Task: estimate the r2SCAN+rVV10 result for CsRb4Br5 in I4/mmm.
Answer: density 3.48 g/cm³, energy above competing phases 18 meV/atom and cohesive energy 3.13 eV/atom

Task: estimate the r²SCAN result for monoclinic Ga2Pt12Ba2Li3 in C2/m, no. 12 (spin-unpolarized).
Answer: density 13.93 g/cm³, cohesive energy 4.95 eV/atom and states at Fermi level 0.511 per eV per atom

Q: What does r²SCAN give for trigonal Ir3Zr2HfSb3 in P3m1, no. 156?
A: The density is 11.43 g/cm³ and the cohesive energy is 6.28 eV/atom.

Q: What does r2SCAN+U give for tetragonal MnNaCs2Cl6 in I4/mmm, no. 139?
A: The density is 3.29 g/cm³ and the energy above competing phases is 2 meV/atom.